compound & symmetry & functional & vibrational entropy at 50 K [J/(mol K)] & vibrational entropy at 100 K [J/(mol K)] & vibrational entropy at 200 K [J/(mol K)] & vibrational entropy at 298 K [J/(mol K)] & vibrational entropy at 600 K [J/(mol K)] & vibrational entropy at 1000 K [J/(mol K)] \\
\hline
monoclinic strontium tungsten nitride SrWN$_3$ & C2/m & r²SCAN & 9.0 & 31.5 & 73.0 & 106.5 & 179.5 & 239.5 \\